1. KBi<sub>2</sub>Cl<sub>8</sub> [Cmmm]: r²SCAN+rVV10 real part of the relative permittivity at 633 nm 3.7, optical dielectric constant (imaginary part, 633 nm) 0.14
2. BSe [P6<sub>3</sub>/mmc]: r²SCAN+rVV10 D<sub>calc</sub> 5.594 g/cm³, average nearest-neighbor distance 2.374 Å, cell parameter a 3.274 Å, cell parameter along the c axis 5.741 Å, shortest distance between boron and a neighbouring atom 2.374 Å
3. Na<sub>4</sub>AgAuAs<sub>2</sub> [C2/m]: DFT-r2SCAN electric field gradient V<sub>zz</sub> at Na -0.67 ×10²¹ V/m², electric field gradient asymmetry η at the sodium nucleus 0.06, Na NQCC (absolute value) 1.68 MHz, maximum sodium nuclear quadrupole resonance (NQR) frequency 0.838 MHz, electric field gradient V<sub>zz</sub> at Ag -19.7 ×10²¹ V/m², electric field gradient asymmetry η at the silver nucleus 0.53
4. Ba<sub>2</sub>Zn<sub>2</sub>F<sub>9</sub> [Pnma]: DFT-HSE06 smallest eigenvalue of the electron effective-mass tensor 1.4 m₀, conduction-band effective mass along the heaviest axis 5.5 m₀, m<sub>e</sub>* (DOS) 1.3 m₀, effective conduction band density of states (300 K) 3.7e+19 cm⁻³, m<sub>h</sub>* 4.9 m₀, smallest eigenvalue of the hole effective mass tensor 2.0 m₀